## YSbSe (I4/mmm)
r²SCAN+rVV10 results
bulk elastic modulus: 76 GPa

## monoclinic FeSiP6 (C2/m, No. 12)
DFT-r2SCAN results
elastic tensor component C44: 85.8 GPa
elastic tensor component C55: 118 GPa
elastic tensor component C66: 105 GPa
elastic tensor component C15: 13.4 GPa
elastic tensor component C25: -0.7 GPa
elastic tensor component C35: -13.8 GPa